DFT results

- monoclinic strontium metatantalate (space group C2/m): r2SCAN conventional cell volume (Z = 2) 264.6 Å³, volume per atom 14.70 Å³
- cubic InYb (space group Pm-3m): r2SCAN conventional cell volume (2 atoms) 53.64 Å³
- D022 Ni3V: TM conventional cell volume 86.94 Å³, number of formula units Z 2, volume per atom 10.87 Å³
- orthorhombic Ga3Cr2Sr (space group Cmcm): PBE conventional cell volume (Z = 4) 457.2 Å³
- monoclinic Cu2PdSb2 (space group C2/m): r2SCAN+rVV10 conventional cell volume 2798 Å³, number of atoms in the cell 150, volume per atom 18.65 Å³
- TiNb5Mn9Sn5 (space group I-4): r2SCAN conventional cell volume 668.4 Å³, number of formula units Z 2
- β-lithium orthotantalate: HSE06 conventional cell volume 596.5 Å³, number of atoms in the cell 64, volume per atom 9.320 Å³
- Sc6Te2Se (space group C2/m): PET-MAD-S 1.6 (machine-learned potential) conventional cell volume 411.1 Å³, number of formula units Z 2
- KFe(CN2)2 (space group I-42d): r2SCAN conventional cell volume (Z = 4) 617.3 Å³, volume per atom 19.29 Å³
- Pb2CdSnTe4 (space group Cccm): r2SCAN conventional cell volume (32 atoms) 1038 Å³
- monoclinic SnInCdCl5 (space group C2/c): r2SCAN+rVV10 conventional cell volume (32 atoms) 978.6 Å³
- wurtzite indium arsenide: r2SCAN+rVV10 conventional cell volume 112.8 Å³, number of atoms in the cell 4, volume per atom 28.19 Å³
- rhombohedral Zn3Cd2S3Se2 (space group R-3m): r2SCAN conventional cell volume (hexagonal axes) 565.7 Å³, number of formula units Z 3
- rhombohedral GaCdAsTe (space group R3m): r2SCAN conventional cell volume (hexagonal axes) 340.9 Å³, number of formula units Z 3, volume per atom 28.41 Å³
- orthorhombic NiTh3Si2 (space group Pnma): r2SCAN conventional cell volume (Z = 4) 563.0 Å³
- trigonal Pd2Pt (space group P-3m1): MACE-MPA-0 (machine-learned potential) conventional cell volume 46.46 Å³, number of formula units Z 1